Computed values

[r2SCANh] BiNbO4 (Cc): unit cell volume = 331.7 Å³, number of formula units Z = 4
[DFT (PBEsol)] TiV2Cr (P4/mmm): unit cell volume (4 atoms) = 53.17 Å³, volume per atom = 13.29 Å³
[hybrid DFT (HSE06)] HgHfN2 (P3m1): unit cell volume (4 atoms) = 55.83 Å³
[DFT (r2SCAN)] SnW3O9 (#63): unit cell volume (52 atoms) = 731.6 Å³
[DFT (PBE)] TaMoS (#129): unit cell volume (6 atoms) = 107.0 Å³, volume per atom = 17.84 Å³
[DFT (r2SCAN)] Mg3GaN3 (#12): unit cell volume = 339.4 Å³, number of atoms in the cell = 28
[DFT (r2SCAN)] antifluorite Mg2Pb: unit cell volume = 322.6 Å³, number of formula units Z = 4, volume per atom = 26.88 Å³
[DFT (r2SCAN)] KCo2S2 (I4/mmm): unit cell volume = 184.4 Å³, number of atoms in the cell = 10, volume per atom = 18.44 Å³
[r2SCAN+rVV10] Ni3IrGe4 (#6): unit cell volume = 110.2 Å³, number of atoms in the cell = 8, volume per atom = 13.78 Å³
[DFT-LDA] ordered Sb2Se0.5Te2.5 (#166): unit cell volume (hexagonal axes, 30 atoms) = 911.4 Å³, volume per atom = 30.38 Å³
[DFT (PBE)] Cs2MgTiS4 (Fddd): unit cell volume (Z = 8) = 2194 Å³
[DFT-LDA] cubic inverse perovskite Sr3SiO: unit cell volume (Z = 1) = 120.4 Å³
[SevenNet-0 (machine-learned potential)] AsPNb2O8 (#7): unit cell volume = 338.3 Å³, number of formula units Z = 2
[DFT (PBE)] BaCoAs (P63/mmc): unit cell volume (6 atoms) = 145.4 Å³, volume per atom = 24.24 Å³
[DFT (PBEsol)] CuGaClBr3 (#1): unit cell volume (6 atoms) = 168.3 Å³
[EAM (force field)] Zr5Cu3 (#123): unit cell volume (8 atoms) = 152.2 Å³
[r2SCAN+U] Bi2MnScO6 (C2/c): unit cell volume (40 atoms) = 523.2 Å³
[r2SCAN+U] FeCr2V3(PO4)6 (#1): unit cell volume (Z = 1) = 422.6 Å³, volume per atom = 11.74 Å³
[PET-OMat-S+D3(BJ) (machine-learned potential)] GeSSe (#5): unit cell volume = 295.0 Å³, number of atoms in the cell = 12
[DFT (PBE)] TiTaSi2 (#71): unit cell volume (8 atoms) = 122.3 Å³, volume per atom = 15.28 Å³
[MACE-MPA-0 (machine-learned potential)] Ca4Ti3O10 (#139): unit cell volume = 413.4 Å³, number of formula units Z = 2
[r2SCAN+rVV10] MgHf3S6 (C2/m): unit cell volume (Z = 2) = 398.6 Å³
[hybrid DFT (HSE06)] SrZnBiH (#156): unit cell volume (Z = 1) = 90.56 Å³, volume per atom = 22.64 Å³
[DFT (r2SCAN)] LiLaSnP2 (#11): unit cell volume = 517.6 Å³, number of atoms in the cell = 20, volume per atom = 25.88 Å³